Computed values

| Compound | Space group | Method | L* (CIELAB colour) | CIE a* | Yellowness (b*) | Chroma C* |
|---|---|---|---|---|---|---|
| ZrGaS | P4/nmm, No. 129 | DFT-r2SCAN | 69 | 5 | 5 | 7 |
| GaIr2LaSi | P4/nmm, No. 129 | DFT-r2SCAN | 75 | -3 | -1 | 3 |
| Rh2RuSc3Si3 | Amm2, No. 38 | DFT-r2SCAN | 73 | 4 | -2 | 4 |
| InCu2Pd3 | Cmmm, No. 65 | DFT-r2SCAN | 81 | -1 | 4 | 4 |
| AuSb3 | Cmmm, No. 65 | r2SCAN+rVV10 | 96 | 0.00 | 1 | 1 |
| Ta6Mo5Ir | Immm | DFT-r2SCAN | 80 | 0.00 | 4 | 4 |
| Pt2Ge3 | P2_1/m, No. 11 | DFT-r2SCAN | 79 | 1 | 2 | 2 |
| Ga4Cu2Zr3 | C2/m, No. 12 | DFT-r2SCAN | 74 | -1 | 4 | 4 |
| SnAlSe2 | I4/mcm, No. 140 | r2SCAN+rVV10 | 60 | 7 | 2 | 7 |
| Fe4CoB2P | I4/mcm | DFT-r2SCAN | 77 | -1 | 4 | 4 |
| AlY4Si4 | C2/m, No. 12 | DFT-r2SCAN | 75 | -1 | 2 | 2 |
| AuNb2Ta | P4mm, No. 99 | DFT-r2SCAN | 80 | 1 | 1 | 1 |